DFT results

HSE06 gives Mg2SnGeP4 (I-4, No. 82) a volume of the conventional unit cell of 375.5 Å³ and a number of formula units Z of 2.
PBEsol predicts that MgZnSe2 (R3m, No. 160) has a cell volume V (hexagonal axes) of 291.1 Å³, a number of formula units Z of 3 and a volume per atom of 24.26 Å³.
r2SCAN+rVV10 predicts that EuCd2I6 (R-3m) has a volume of the conventional unit cell (hexagonal axes) of 1034 Å³ and a number of atoms in the cell of 27.
r2SCAN+D4 predicts that Be2Zn3Te5 (R3m) has a cell volume V (hexagonal axes) of 776.4 Å³, a number of atoms in the cell of 30 and a volume per atom of 25.88 Å³.
PBE0-1/3 predicts that CsYCdBr6 (P312, No. 149) has a volume of the unit cell (Z = 1) of 371.9 Å³.
r2SCAN gives La4ZnSi3 (Pmm2) a volume of the conventional unit cell (Z = 1) of 211.8 Å³.
PBEsol predicts that Mg2MoPt3 (P4/mmm, No. 123) has a conventional cell volume (6 atoms) of 91.30 Å³.
HSE06 predicts that KTlZn2P2 (P-3m1, No. 164) has a volume of the unit cell (6 atoms) of 146.9 Å³ and a volume per atom of 24.48 Å³.
r2SCAN gives GaAlN2 (P3m1, No. 156) a unit cell volume of 43.66 Å³, a number of formula units Z of 1 and a volume per atom of 10.91 Å³.
MACE-MPA-0 (machine-learned potential) gives ZnSe (Cmc21) a volume of the unit cell (Z = 4) of 190.5 Å³.
r2SCAN predicts that La3Au2As4 (C2/m, No. 12) has a volume of the unit cell (18 atoms) of 451.5 Å³ and a volume per atom of 25.09 Å³.
PET-OMat-S (machine-learned potential) predicts that PtCo3Al4 (Im-3m, No. 229) has a volume of the conventional unit cell of 200.6 Å³, a number of formula units Z of 2 and a volume per atom of 12.54 Å³.
PET-MAD-S 1.6 (machine-learned potential) gives CuHg2AlSe4 (I-4, No. 82) a unit cell volume of 404.9 Å³, a number of atoms in the cell of 16 and a volume per atom of 25.31 Å³.
r2SCAN gives Hf5ZrGa3O3 (Cm, No. 8) a volume of the unit cell (24 atoms) of 369.7 Å³.
MACE-MPA-0 (machine-learned potential) predicts that SnPb4Se5 (R-3m, No. 166) has a volume of the unit cell (hexagonal axes) of 890.5 Å³ and a number of formula units Z of 3.
r2SCAN+D3(BJ) gives CaBi2S4 (R-3m, No. 166) a unit cell volume (hexagonal axes) of 530.9 Å³, a number of formula units Z of 3 and a volume per atom of 25.28 Å³.